compound & symmetry & functional & result \\
\hline
ZrTi & Pmc21 & DFT-r2SCAN & formation energy 0.05 eV per atom \\
RbLiPaTe$_{4}$ & No. 11 & r2SCAN+rVV10 & absolute value of eQV_zz/h at the lithium nucleus 0.087 MHz; highest nuclear quadrupole resonance frequency of lithium 0.049 MHz \\